Q: What does DFT (r2SCAN) give for ordered Ta0.75Nb0.25N (space group Imm2)?
A: The maximum first-shell bond length around niobium is 2.242 angstrom.